{"formula": "tetragonal sodium strontium indium oxide NaSr6In2O6", "sg": "I4/mmm", "xc": "a learned potential, harmonic, on a structure that the potential relaxed and DFT didn't", "MLIP-predicted lowest ω_opt(Γ) (< 0 if imaginary) [cm⁻¹]": 40, "maximum phonon frequency at Γ from a machine-learned interatomic potential (no NAC) [cm⁻¹]": 455, "lowest phonon frequency at cell-doubling wavevectors from a machine-learning potential (negative if imaginary) [cm⁻¹]": -30, "largest imaginary phonon frequency from a machine-learning potential (given as negative, 0 if none) [cm⁻¹]": -30, "maximum phonon frequency (machine-learning potential) [cm⁻¹]": 459}
{"formula": "triclinic C4H10Al3FNO13P3", "sg": "P-1", "xc": "r2SCAN+rVV10 shifted to the HSE06 gap", "n(0)": 1.51, "electronic part of the relative permittivity (ε_el)": 2.27, "index of refraction n for 589 nm light": 1.52, "Δn (long-wavelength limit)": 0.004, "589 nm birefringence": 0.004, "V-number": 87}
{"formula": "monoclinic C9H4ClN3S2", "sg": "P21/c", "xc": "HSE06+D3", "calculated bandgap energy [eV]": 2.30}
{"formula": "orthorhombic potassium gadolinium cobalt oxide KGdCoO3", "sg": "Cmcm", "xc": "r2SCAN+U shifted to the HSE06 gap", "n (E ∥ a, λ = 589 nm)": 2.01, "RI at 589 nm (along b)": 1.80, "refractive index n in the crystallographic c direction at λ = 589 nm": 1.97}